Sr4MnF10 in I4/m was studied in r2SCAN+U, where its Curie Weiss temperature equals -0.26 K.

SrCrSeO6 in C2 was studied in r2SCAN meta-GGA, where its Curie Weiss temperature equals -36 K.

MnGaAlSe4 in I-4 was studied in r2SCAN+rVV10, where its Curie Weiss temperature equals -37 K.

Within r2SCAN+U+rVV10, RbMnVI6 in C2 is found to have a Curie Weiss temperature of 16 K.

Within r2SCAN+U, scandium chromite in P2_13 is found to have a Curie Weiss temperature of -24 K.

Within r2SCAN meta-GGA, NaAg2GaF8 in C2/m is found to have a Curie Weiss temperature of -35 K.

Within r2SCAN+U, LiMgMoF6 in P-31c is found to have a Curie Weiss temperature of -2.4 K.

Within r2SCAN+U, La2NiRhO6 in P2_1/c is found to have a Curie Weiss temperature of -19 K.

EuMnBi2 in I4/mmm was studied in r2SCAN+U, where its Curie Weiss temperature equals -402 K.

Ba3CaMo2O9 in C2 was studied in r2SCAN+U, where its Curie Weiss temperature equals 4.8 K.

Within r2SCAN+U, Hg2MnF8 in C2/m is found to have a Curie Weiss temperature of 4.0 K.

Cs2RuCl2F4 in Fmmm was studied in r2SCAN meta-GGA, where its Curie Weiss temperature equals -6.7 K.

Within r2SCAN+U, Na2FeSnF6 in P1 is found to have a Curie Weiss temperature of 0.10 K.

Within r2SCAN+U+rVV10, Rb3Mg2MnCl9 in P-3m1 is found to have a Curie Weiss temperature of -8.9 K.

Rb3KRu2O8 in P-3m1 was studied in r2SCAN meta-GGA, where its Curie Weiss temperature equals -20 K.

Ti6FeSi2 in P-62m was studied in r2SCAN meta-GGA (remark: With all its spins parallel, the crystal lies 4.2 meV per spin above this order in r2SCAN, which is far less than in the model. So its spins don't follow the model, and none of these values can be relied on), where its Curie Weiss temperature equals -101 K.